Computed values

Calculations on V3BiSb (R-3m) with PBEsol yield a volume of the conventional unit cell (hexagonal axes) of 531.1 Å³ and a number of formula units Z of 6.
Calculations on triclinic Ca7Zn24SnO32 (P1, No. 1) with B3LYP yield a cell volume of 866.6 Å³ and a number of atoms in the cell of 64.
Calculations on CdCl2-type NiCl2 with PET-OMATPES (a learned potential that was trained on r2SCAN), at its own relaxed structure and not DFT's yield a unit cell volume (hexagonal axes) of 187.2 Å³, a number of formula units Z of 3 and a volume per atom of 20.80 Å³.
Calculations on La3AuN (Pnma) with r2SCAN yield a volume of the unit cell of 514.0 Å³, a number of formula units Z of 4 and a volume per atom of 25.70 Å³.
With r2SCAN, we obtain for NaLiNpF6 (P-31c) a unit cell volume of 250.4 Å³ and a number of formula units Z of 2.
With r2SCAN+rVV10, we obtain for hexagonal ScTiCu (P-62m, No. 189) a unit-cell volume (Z = 3) of 158.4 Å³.
With r2SCAN, we obtain for tetragonal Ca2SiN2 (P42/mbc, No. 135) a cell volume of 602.0 Å³ and a number of formula units Z of 8.
With r2SCAN, we obtain for SnSiTe2 (Cm) a cell volume of 234.2 Å³ and a number of atoms in the cell of 8.
Calculations on HgCdTe2 (F-43m) with r2SCAN+rVV10 yield a volume of the conventional unit cell of 2219 Å³, a number of formula units Z of 16 and a volume per atom of 34.67 Å³.
Calculations on monoclinic Zn2WCu12 (C2/m, No. 12) with PET-OMat-S (machine-learned potential) yield a unit-cell volume of 376.4 Å³, a number of formula units Z of 2 and a volume per atom of 12.55 Å³.
Calculations on hexagonal ReNi2P3 (P-6m2, No. 187) with r2SCAN yield a conventional cell volume of 78.00 Å³ and a number of atoms in the cell of 6.
With PBE, we obtain for Lu4Ta2O11 (P2) a conventional cell volume of 222.7 Å³ and a number of atoms in the cell of 17.
With MACE-MPA-0 (machine-learned potential), we obtain for rhombohedral NaDyS2 (R-3m, No. 166) a cell volume V (hexagonal axes) of 278.4 Å³ and a number of atoms in the cell of 12.
Calculations on Ge3Si5 (I-42m) with HSE06 yield a unit cell volume of 336.8 Å³, a number of formula units Z of 2 and a volume per atom of 21.05 Å³.
With PBEsol, we obtain for trigonal IrAg2CuAl4 (P3m1, No. 156) a unit cell volume of 124.2 Å³ and a number of formula units Z of 1.
With r2SCAN, we obtain for monoclinic CaPdF4 (P21/c, No. 14) a volume of the unit cell (12 atoms) of 162.6 Å³.